Ho3ScO6 [Ia-3]
functional: r2SCAN+rVV10
volume of the conventional unit cell (80 atoms): 1104 Å³

MgHfN2 [I4_1/amd]
functional: HSE06
volume of the conventional unit cell: 178.4 Å³
number of atoms in the cell: 16

Mg6SeS2Te3 [P31m]
functional: r2SCAN+D4
unit cell volume (12 atoms): 337.1 Å³
volume per atom: 28.09 Å³

ScGa2N3 [Imm2]
functional: MACE-MPA-0+D3(BJ) (machine-learned potential)
unit-cell volume (12 atoms): 147.2 Å³
volume per atom: 12.27 Å³

Rb4CuAgP2 [Cm]
functional: PET-OMat-S (machine-learned potential)
volume of the unit cell: 1512 Å³
number of formula units Z: 6

hexagonal magnesium boron nitride
functional: r²SCAN
unit cell volume: 173.2 Å³
number of formula units Z: 2

KPrO2 [R-3m]
functional: r²SCAN
cell volume V (hexagonal axes, Z = 3): 217.3 Å³
volume per atom: 18.11 Å³

AlGa2Ge [P4/mmm]
functional: MS-B86bl
volume of the conventional unit cell (4 atoms): 70.79 Å³

Nb3C2 [R-3c]
functional: HSE06
volume of the unit cell (hexagonal axes): 383.4 Å³
number of formula units Z: 6

Ba3SrCu2Se4 [P2_1]
functional: r²SCAN
volume of the unit cell: 1221 Å³
number of atoms in the cell: 40

NbPdGe [I4mm]
functional: SevenNet-l3i5 (machine-learned potential)
remark: doubtful: it relaxed to a cell whose proportions differ from the given one's by over 8%
unit cell volume: 97.11 Å³
number of formula units Z: 2

Ca6AgIn [I4/mmm]
functional: r²SCAN
conventional cell volume: 558.2 Å³
number of formula units Z: 2
volume per atom: 34.89 Å³

Cd2SnPbPAs3 [P1]
functional: r²SCAN
unit cell volume: 227.5 Å³
number of formula units Z: 1

MgAl [P4/mmm]
functional: r²SCAN
cell volume V (Z = 1): 37.57 Å³
volume per atom: 18.79 Å³

cubic ZnIn2S4 [Fd-3m]
functional: PBE
unit-cell volume (Z = 8): 1268 Å³

PrLuSe3 [Cmcm]
functional: LAK
unit cell volume (Z = 4): 548.2 Å³